Simulation summary

NiHfGe2 (Pmn2_1)
functional: MACE-MPA-0 (machine-learned potential)
unit cell volume (8 atoms): 129.9 Å³

AgSrGe2 (P2_1/m)
functional: DFT (r2SCAN)
unit cell volume (Z = 2): 184.9 Å³
volume per atom: 23.11 Å³

Fe11CaO16 (P1)
functional: r²SCAN+U
unit cell volume (Z = 1): 311.9 Å³

ZrHfS4 (Pmmn)
functional: DFT (PBE)
unit cell volume: 247.6 Å³
number of formula units Z: 2

Nb9Ag8S17F (P6_3mc)
functional: r²SCAN+rVV10
unit cell volume (Z = 2): 1343 Å³
volume per atom: 19.18 Å³

InNi3N (P6_3/mmc)
functional: DFT (r2SCAN)
unit cell volume: 116.2 Å³
number of atoms in the cell: 10

fergusonite LuNbO4 (C2/c)
functional: DFT (r2SCAN)
unit cell volume (Z = 4): 284.7 Å³
volume per atom: 11.86 Å³

BiSn2Pd8 (C2/m)
functional: HISS
unit cell volume (Z = 2): 370.2 Å³

AlGa3N2As2 (Cm)
functional: DFT (PBE)
unit cell volume: 273.5 Å³
number of formula units Z: 2

CuIr7Ge8 (Pm)
functional: DFT (r2SCAN)
unit cell volume: 248.3 Å³
number of formula units Z: 1
volume per atom: 15.52 Å³

CaSbBr (Fmmm)
functional: DFT (LDA)
unit cell volume (24 atoms): 655.1 Å³

GaPtTi6 (Pm-3)
functional: DFT (r2SCAN)
unit cell volume: 128.0 Å³
number of atoms in the cell: 8